Computed values

compound & space group & system & method & remark & result \\
\hline
monoclinic Ir$_{4}$Si$_{5}$(001)/monoclinic NbSb$_{2}$(001) interface & - & - & r²SCAN+rVV10 & - & interfacial work of separation 2.86 J/m2; minimum atom–atom distance between film and substrate 2.42 angstrom; ΔΦ (Ir$_{4}$Si$_{5}$ relative to NbSb$_{2}$) 0.585 eV \\
Y$_{4}$LaCa & C2/m, monoclinic & - & DFT (r2SCAN) & - & smallest yttrium–yttrium separation d$_{min}$ 3.54 angstrom; smallest calcium–calcium separation d$_{min}$ 3.70 angstrom; smallest lanthanum–lanthanum separation d$_{min}$ 3.70 angstrom \\
Hg$_{3}$Rb$_{2}$S$_{4}$ & Ibam, orthorhombic & V$_{Hg}$, 8g site at (0, 0.34, 0.25), under growth conditions most favorable to the defect & r²SCAN+rVV10 with HSE06 band edges & further charges may be stable & defect formation energy at the valence band maximum (q = +3) -1.10 eV; defect formation energy at the valence band maximum (q = +2) -0.89 eV; defect formation energy at the valence band maximum (q = +1) 0.26 eV; defect formation energy at the valence band maximum (q = 0) 0.93 eV; defect formation energy at the valence band maximum (q = -2) 3.83 eV \\
Os$_{2}$LiK$_{3}$O$_{9}$ & P6$_{3}$/mmc, hexagonal & - & DFT (r2SCAN) & - & density of states at the Fermi energy including spin-orbit interaction 0.31 per eV per atom; atomization energy per atom with SOC 4.58 eV/atom \\
InGaN2 & Pmc21 & interstitial N & r²SCAN with HSE06 band edges & - & number of unpaired electrons in the +2 charge state 1; number of unpaired electrons in the +1 charge state 2; number of unpaired electrons in the 0 charge state 1 \\
tetragonal Ba$_{2}$ZrO$_{4}$(110)/tetragonal InGaSb$_{2}$(100) [zincblende (110)] interface, fit 2 & - & - & r²SCAN+rVV10 & - & interfacial work of separation 0.795 J/m2; minimum atom–atom distance between film and substrate 1.88 angstrom; interface dipole -0.863 eV \\
Pt$_{6}$VNb & P4/mmm, tetragonal & - & DFT (r2SCAN) & - & volume-specific absorption cross-section σ$_{abs}$/V of a small sphere in H₂O (400–700 nm) 7.1 μm²/μm³; volume-specific absorption cross-section σ$_{abs}$/V of a small sphere in H₂O (700–1350 nm) 3.0 μm²/μm³ \\
In0.625Al0.375P/In0.25Ga0.75P on GaAs(110) & - & - & HSE06 + SOC & - & CBO (In$_{0.25}$Ga$_{0.75}$P − In$_{0.625}$Al$_{0.375}$P) 0.002 eV; VBO (In$_{0.625}$Al$_{0.375}$P − In$_{0.25}$Ga$_{0.75}$P) -0.181 eV; computed band gap of In$_{0.625}$Al$_{0.375}$P 2.078 eV; computed band gap of In$_{0.25}$Ga$_{0.75}$P 1.899 eV \\
C$_{18}$H$_{14}$Cl$_{2}$N$_{2}$Pd & C2/c, monoclinic & - & r²SCAN+rVV10 & - & minimum hydrogen–carbon bond distance d$_{min}$ 1.08 angstrom; minimum nitrogen–carbon bond distance d$_{min}$ 1.32 angstrom; smallest carbon–carbon separation d$_{min}$ 1.37 angstrom; minimum nitrogen–palladium bond distance d$_{min}$ 2.02 angstrom; minimum palladium–chlorine bond distance d$_{min}$ 2.31 angstrom \\
ThNBr & P4/nmm, tetragonal & - & r²SCAN+rVV10 shifted to the HSE06 gap & - & n$_{⊥c}$ (λ = 589 nm) 2.47; refractive index along the c axis at 589 nm 2.40 \\
GeZr$_{3}$C$_{3}$Sn & Pmm2, orthorhombic & - & DFT-LDA & doubtful: it includes the strain energy of another functional's geometry & E$_{f}$ 0.03 eV/atom \\
WMg$_{2}$CaN$_{4}$ & Pmn2$_{1}$, orthorhombic & - & DFT (r2SCAN) & - & net magnetic moment μ 0.00 Bohr magnetons per atom \\
Be$_{3}$ZnRbF$_{9}$ & P$\bar{6}$c2, hexagonal & hole transport & HSE06 + SOC & The holes are so heavy that they may hop rather than move in bands, which the calculation assumes & peak τ-scaled power factor σS²/τ at 300 K 8.3 ×10¹⁰ W/(m K² s) \\
BiSnAg$_{4}$ & F$\bar{4}$3m, cubic & - & hybrid DFT (HSE06) & - & compression modulus 70 GPa \\
InGa2BSb4 & R3m & - & DFT (r2SCAN) & without LO-TO splitting & top zone-centre optical mode 526 cm^-1 \\
interfacial Si occupying the Ga site in the HfN(111)/GaN(0001) junction & - & 2.85·10¹⁴ at./cm² & hybrid DFT (HSE06) & a lone dopant may differ; an idealized interface; the same calculation in r2SCAN failed its lab check on Si and Ge & E(Ga site, bulk GaN) − E(main interface site) 1.24 eV; energy of the impurity replacing Ga in the third atomic layer of GaN with respect to the main interface site 0.59 eV; relative energy E$_{rel}$ at the gallium site in the 1st atomic plane of GaN (main interface site taken as zero) 0.00 eV \\
Mg2RhAl4Ge2 & I4/mmm & - & DFT (r2SCAN) & - & average volume per atom 17.8 Å³/atom \\
La2Ti4PdRh3 & Amm2 & - & hybrid DFT (HSE06) & - & E$_{f}$ -0.72 eV/atom \\
Eu7H12Br2 & P-6 & - & DFT (r2SCAN) & - & energy above the convex hull 1 meV atom⁻¹; cohesive energy 3.12 eV/atom; mass per unit volume 6.38 g/cm³ \\
CaSn2Te3 & P-3m1 & - & r²SCAN+rVV10 & - & minimum tin–tellurium bond distance d$_{min}$ 3.17 angstrom; minimum calcium–tellurium bond distance d$_{min}$ 3.18 angstrom \\
Zr$_{5}$YN$_{4}$ & C2/m, monoclinic & - & DFT (r2SCAN) & - & mass per unit volume 6.59 g/cm³; decomposition energy ΔE$_{d}$ (compound minus competing phases) 76 meV atom⁻¹; cohesive energy 6.71 eV/atom; density of states at the Fermi energy 0.37 per eV per atom \\
SnIn$_{3}$Rh$_{2}$Ca$_{2}$ & Cm, monoclinic & - & DFT (r2SCAN) & - & minimum rhodium–tin bond distance d$_{min}$ 2.71 angstrom; minimum rhodium–indium bond distance d$_{min}$ 2.74 angstrom; minimum calcium–rhodium bond distance d$_{min}$ 2.91 angstrom \\
Li$_{2}$SO$_{4}$·H$_{2}$O & P2$_{1}$, monoclinic & - & DFT (r2SCAN) & - & mean Bader charge on lithium atoms 0.91 e; mean Bader charge on hydrogen atoms 0.63 e; mean Bader charge on sulfur atoms 4.10 e; mean Bader charge on oxygen atoms -1.44 e \\
CsSbH$_{2}$Cl$_{8}$ & P$\bar{1}$, triclinic & V$_{Cs}$, μ$_{i}$ fixed by the host's decomposition phases & r²SCAN+rVV10 with HSE06 band edges & further charges may be stable & defect formation energy E^f for a mid-gap Fermi level 0.71 eV \\
Co$_{4}$Mg$_{3}$Si$_{4}$ & I$\bar{4}$3m, cubic & - & DFT (r2SCAN) & - & D(E$_{F}$) 0.41 per eV per atom \\
Zn$_{5}$Ba$_{2}$Si$_{3}$ & P4mm, tetragonal & - & DFT (r2SCAN) & - & ε$_{2}$^inter(0.5 eV) 39; ε$_{2}$^inter(0.75 eV) 19; ε$_{2}$^inter(1 eV) 16; ε$_{2}$^inter(1.25 eV) 18; ε$_{2}$^inter(1.5 eV) 20; ε$_{2}$^inter(2 eV) 21 \\
Au$_{5}$LuY$_{2}$ & Amm2, orthorhombic & - & hybrid DFT (HSE06) & doubtful: the cell and its end members may not have kept one structure & alloy formation enthalpy from the P$\bar{6}$2m parent compounds Y$_{3}$Au$_{5}$ and Lu$_{3}$Au$_{5}$ 0.339 meV atom⁻¹ \\
PuLa$_{3}$Rb$_{3}$S$_{8}$ & R$\bar{3}$m, rhombohedral & - & r²SCAN+rVV10 & - & Pu spin moment magnitude (with SOC) 3.80 μ_B; total spin moment M$_{spin}$ with spin–orbit coupling (SOC) 3.85 μB per formula unit \\
alpha-Zn$_{2}$BaAs$_{2}$ & Pnma, orthorhombic & K$_{Ba}$, in the growth limit that most favours this defect & r²SCAN with HSE06 band edges & - & defect formation energy E^f for a mid-gap Fermi level -0.47 eV \\
FeHP$_{2}$O$_{7}$ (001) surface & P2$_{1}$/c, monoclinic & terminated by H over Fe & r²SCAN+U & - & displacement of surface hydrogen atoms away from the middle of the slab -0.50 angstrom \\
AlInCu$_{2}$Pd$_{2}$Zr$_{2}$ & P$\bar{4}$m2, tetragonal & - & DFT (r2SCAN) & - & computed bandgap 0.00 eV \\
Y5SbS5 & C2/m & - & r²SCAN+rVV10 & metallic, and in good metals electrons carry most of the heat & B/G ratio 1.59; v$_{l}$ 5.47 km s⁻¹; transverse sound velocity 3.20 km s⁻¹; mean sound velocity v$_{m}$ 3.55 km s⁻¹; θ$_{D}$ 363 K; minimal lattice thermal conductivity (k$_{min}$) 0.78 W/(m K) \\